Calculated properties

- K4CdV5O15Cl in P4: DFT-r2SCAN field gradient Vzz (K) -1.96 ×10²¹ V/m², field gradient's asymmetry (K) 0.24, quadrupole coupling size (K) 2.85 MHz, highest NQR line (K) 1.44 MHz, field gradient Vzz (Cd) 7.05 ×10²¹ V/m², field gradient's asymmetry (Cd) 0.00
- Ba3Bi2RuO9 in P-3c1: DFT-r2SCAN magnetic moment 0.00 μB/atom